Calculated properties

When ScZn4Al (C2/m, monoclinic) is calculated with r2SCAN, the theoretical band gap is 0.0 eV. When P63/mmc Ru(10-10) on Pca21 ZrO2(100) is calculated with r²SCAN+rVV10, the shortest distance across the interface is 1.99 Å and the interface dipole is 0.18 eV.